C2H20GaNO14S2 [P21, no. 4]
functional: r²SCAN+rVV10
field gradient Vzz (N): 1.95 ×10²¹ V/m²
field gradient's asymmetry (N): 0.81
quadrupole coupling size (N): 0.966 MHz
highest NQR line (N): 0.920 MHz
field gradient Vzz (Ga): 1.09 ×10²¹ V/m²
field gradient's asymmetry (Ga): 0.31